Li₆Mg₃CrSi₂O₁₂ in No. 1 was studied in derived from Berry phases under strain for piezoelectricity (r2SCAN+U, with HSE06's ε∞), where its piezoelectric sensing figure of merit of a clamped film equals 13.8 GV/m.